Compound  Symmetry  Case  Method  Remark  Surface electron affinity (EA) from the HSE06 hybrid functional [eV]  Surface HSE06-calculated ionization energy (IE) [eV]
orthorhombic Ti3GeO8  C222  (101) surface plane  HSE06, as a correction to r²SCAN  about 1.0 eV less on a face of like energy  4.35  8.32
Sr2YTaO6  P21/c  (001) surface  HSE06, as a correction to r²SCAN  from the mean of two faces 1.4 eV apart; about 1.6 eV more on a face of like energy  0.42  5.92